DFT results

orthorhombic RbNaCaLu4O8 (Cmc21) by r²SCAN -> volume of the conventional unit cell (60 atoms) 847.8 Å³
cubic Mg2NiCu (Fm-3m) by EAM (force field) -> volume of the conventional unit cell (16 atoms) 271.0 Å³
RuCo (P3m1) by MACE-MPA-0 (machine-learned potential) -> volume of the conventional unit cell 100.5 Å³, number of atoms in the cell 8
orthorhombic HfO(C2O4) (Pnma) by r2SCAN+rVV10 -> volume of the conventional unit cell (32 atoms) 316.2 Å³
monoclinic Y2CuGa2 (C2/m) by r²SCAN -> volume of the conventional unit cell (20 atoms) 417.0 Å³, volume per atom 20.85 Å³
cubic SrZn2In (F-43m) by r²SCAN -> volume of the conventional unit cell 368.4 Å³, number of formula units Z 4
tetragonal CsBaSb (P4/nmm) by HSE06+D3 -> volume of the conventional unit cell 293.1 Å³, number of atoms in the cell 6, volume per atom 48.85 Å³
Mg2HgZnS4 (I-42m) by HSE06 -> volume of the conventional unit cell 362.7 Å³, number of atoms in the cell 16
CsLi4F5 (C2/m) by PBE -> volume of the conventional unit cell 273.4 Å³, number of atoms in the cell 20
orthorhombic LaIr3Si2 (Cccm) by r²SCAN -> volume of the conventional unit cell 400.1 Å³, number of formula units Z 4, volume per atom 16.67 Å³
TiOBr (Pmmn) by r2SCAN+D3 -> volume of the conventional unit cell 111.5 Å³, number of formula units Z 2
rhombohedral KGeI3 (R3m) by PBEsol -> volume of the conventional unit cell (hexagonal axes, Z = 3) 606.0 Å³
cubic Sr6N2BiAs (Fm-3m) by PET-OMAD-S (machine-learned potential) -> volume of the conventional unit cell (Z = 4) 1066 Å³, volume per atom 26.64 Å³
orthorhombic Al4ZrTiO10 (Amm2) by PBEsol -> volume of the conventional unit cell 340.5 Å³, number of formula units Z 2, volume per atom 10.64 Å³
monoclinic La5Pt2O12 (C2/m) by r²SCAN -> volume of the conventional unit cell (Z = 2) 587.5 Å³
tetragonal NaBiTi2O6 (P4mm) by r²SCAN -> volume of the conventional unit cell (Z = 1) 126.4 Å³
orthorhombic Na2CdAcF8 (Pmmm) by r²SCAN -> volume of the conventional unit cell 174.6 Å³, number of formula units Z 1
monoclinic Ag3RhBr6 (P21/c) by r²SCAN -> volume of the conventional unit cell 493.8 Å³, number of formula units Z 2
RbNbAsO5Cl (P4/nmm) by PBEsol -> volume of the conventional unit cell (18 atoms) 345.4 Å³, volume per atom 19.19 Å³
orthorhombic Zr3Ti3Ta2N2 (Fmmm) by r²SCAN -> volume of the conventional unit cell 650.1 Å³, number of atoms in the cell 40
tetragonal KLaSn2O6 (P4/mmm) by PBEsol -> volume of the conventional unit cell (Z = 1) 133.8 Å³
CoSb2-type IrN2 by r²SCAN -> volume of the conventional unit cell (12 atoms) 109.9 Å³
TlTeF5 (Pnma) by r2SCAN+rVV10 -> volume of the conventional unit cell 466.5 Å³, number of formula units Z 4
trigonal TaNbSi (P3m1) by PBEsol -> volume of the conventional unit cell (Z = 1) 51.59 Å³